First-principles data

When GaAl3P4 [P-43m] is calculated with ensemble Monte Carlo (on r2SCAN's valleys corrected by HSE06), the electron v_d (100 kV/cm) is 1.36 10⁷ cm/s. When Be2SnGeP4 [I-4] is calculated with ensemble Monte Carlo (on r2SCAN's valleys corrected by HSE06) (remark: with couplings borrowed from higher states), the electron v_d (100 kV/cm) is 1.07 10⁷ cm/s.